formula  symmetry  functional  ξ$_{clean}$ (r²SCAN) [nm]  clean-limit London penetration depth [nm]  electron–phonon coupling constant times mean square phonon energy in r2SCAN [meV²]  α²F-weighted log-average phonon energy from r2SCAN [meV]
LuPdAl  P-62m  DFT-r2SCAN  1266  50  119  11.2